compound	space group	system	theory	remark	result
Au2Y(001) surface	No. 139	slab thickness = 13.4 Å	HSEsol	doubtful: it includes the strain energy of another functional's geometry	surface energy 1.57 J/m2
Al2TeSe	R3m	on the lattice of Ga2TeSe	r2SCAN+D3(BJ)	-	mean distance to the nearest neighbour 2.541 Å; mean distance from the Al site to its 4 nearest neighbours 2.557 Å
CuPt8Ni3	No. 12	-	r2SCAN	-	largest atomic moment 1.10 μB; magnetisation 0.36 T; size of the spin polarisation at Fermi level 42 %; lead of parallel spins over the best other order 16 meV per magnetic atom
InAlS2	Pnma	-	PBEsol	-	lowest optical phonon at the zone centre (negative if imaginary) 29.99 cm⁻¹
BiAu2Sc2	No. 127	-	r2SCAN	-	states at Fermi level with spin-orbit coupling 0.59 per eV per atom
CsZn2Br5	P21/m	-	r2SCAN+rVV10	-	mean Bader charge (Cs) 0.86 e; mean Bader charge (Zn) 1.01 e; mean Bader charge (Br) -0.58 e
KNaNb2O6	Pm	-	r2SCAN	-	mean Bader charge (K) 0.84 e; mean Bader charge (Na) 0.91 e; mean Bader charge (Nb) 2.86 e; mean Bader charge (O) -1.25 e
NiPS4	P-1	-	r2SCAN+rVV10	-	gap slope with pressure -107 meV/GPa; calculated gap slope with log volume 1.08 eV; calculated least direct gap slope with log volume 0.78 eV; log moment slope with log volume 0.37; hydrostatic bulk modulus 10.1 GPa
VGe2	No. 70	-	r2SCAN	-	energy of formation -0.10 eV/atom
Au5Sc4Sr	No. 123	-	r2SCAN	-	electrons per atom (filled shells, Sc 3d) 1.9; band centre from the Fermi level (filled shells, Sc 3d) -2.43 eV; electrons per atom (filled shells, Au 5d) 9.6; band centre from the Fermi level (filled shells, Au 5d) -5.09 eV
InHoBa2Se5	No. 36	-	r2SCAN+rVV10	-	elastic constant (C44) 20.5 GPa; elastic constant (C55) 34.1 GPa; elastic constant (C66) 26.0 GPa
Ag5KF8	No. 1	-	HSE06	-	calculated least direct gap 1.17 eV
Sn6S5(11-1) surface	No. 12	-	r2SCAN+rVV10	perhaps lowered by a distortion	surface energy 0.24 J/m2
monolayer ZrS2 on Pt(110)	-	-	r2SCAN+rVV10 with HSE06 band edges	the sheet didn't stay whole; this method failed a lab check: a barrier's change between two contacts, against spectra	electron barrier 0.703 eV; hole barrier 1.283 eV
Ta4CuSe8	No. 194	-	r2SCAN	-	unscreened plasma energy of free electrons 2.03 eV; least unscreened plasma energy over polarisations 0.89 eV; lowest plasmon 1.15 eV; width of clear window above plasmon 0.00 eV; sunlight absorbed by an opaque piece 68 %; daylight through a 10 nm film 54 %
Zn4CaS5	No. 119	-	r2SCAN	-	energy of formation -1.19 eV/atom